Calculated properties

Ge1 O1 (space group P2_12_12_1) | the study of doping limits (r²SCAN, against HSE06's band edges) | n-type doping limit below the CBM 0.25 eV